Calculated properties

rhombohedral BiAs3 (R-3m), (0001) face, thickness t = 3.7 Å by r2SCAN => surface IP 5.40 eV
orthorhombic Pd3CuZn (Cmcm) by r2SCAN => real dielectric function ε1(633 nm) -7.7, imaginary part of the relative permittivity at 633 nm 17
monoclinic DyIBr2 (C2/m) by r2SCAN+rVV10 (remark: 4f levels left out) => energy above the ground-state hull 4 meV atom⁻¹, density ρ 5.02 g/cm^3, formation energy per atom including spin-orbit coupling -1.943 eV per atom
tetragonal Ag2MgSnS4 (I-4), free carriers (electrons) by HSE06+SOC => S (900 K, doping 1e+18 cm⁻³) -450 uV/K, S (900 K, doping 1e+19 cm⁻³) -258 uV/K, S (900 K, doping 1e+20 cm⁻³) -101 uV/K
orthorhombic Pd2In (Pnma) by r2SCAN => Pd root mean square displacement (1D RMSD) at 0 K 0.039 Å, In root mean square displacement (1D RMSD) at 0 K 0.037 Å
L21 TmPd2Sn, (211) face by r2SCAN => E_vac − EF 3.76 eV
orthorhombic DyRu2SiC (Cmcm) by r2SCAN => occupied C 2p band center relative to the Fermi level -4.40 eV
Ag2Te2Se (C2/m) by AM05 => electronic density of states near the Fermi level (within about 0.2 eV) 0.550 states/eV per atom
triclinic SrY2Si3O10 (P-1), silicon vacancy (V_Si), 2i site at (0.17, 0.23, 0.04), under the growth conditions most favorable for the defect by r2SCAN with HSE06 band edges (remark: further charges may be stable) => E_f(q = +4, EF = E_VBM) 3.13 eV, E_f(q = +3, EF = E_VBM) 2.13 eV, E_f(q = +2, EF = E_VBM) 2.65 eV, E_f(q = +1, EF = E_VBM) 3.22 eV, E_f(q = 0, EF = E_VBM) 5.17 eV, E_f(q = -1, EF = E_VBM) 7.87 eV
monoclinic PbAuBiSe3 (P2_1/m) by PBEsol => electronic density of states near the Fermi level (within about 0.4 eV) 0.255 states/eV per atom
rhombohedral La2Pd2Zn15 (R-3m) by r2SCAN => bulk modulus B 92 GPa
P41212 SiO2(001) on R-3m Bi2Se3(0001) by r2SCAN+rVV10 => interfacial work of separation 0.23 J/m2, shortest interatomic distance across the interface 2.12 Å, interface dipole potential 0.61 eV